{"compound": "CsTlCO3", "space_group": "C2/m", "method": "r2SCAN", "unit cell volume [Å³]": 517.4, "number of atoms in the cell": 24}
{"compound": "Pt2CeGe2", "space_group": "P4/nmm, tetragonal", "method": "r2SCAN", "unit cell volume [Å³]": 191.0, "number of atoms in the cell": 10, "volume per atom [Å³]": 19.10}